Simulation summary

Crystal	Symmetry	System	Theory	Orientationally averaged κ_ph at T = 600 K from the BTE with HSE06 force constants [W/(m K)]	Smallest principal value of the HSE06 BTE lattice thermal conductivity tensor at 600 K [W/(m K)]	κ_L,max/κ_L,min at 600 K (HSE06, BTE)	Phonon ⟨Γ/ω⟩ at 600 K (HSE06, BTE) [%]	off-diagonal fraction κ_OD/κ_L at 600 K from phonon Boltzmann transport at the HSE06 level [%]
Cu₂Sr₄O₇	C2/m	temperature: 600	Boltzmann equation in the hybrid HSE06	1.31	1.18	1.34	6.80	39.56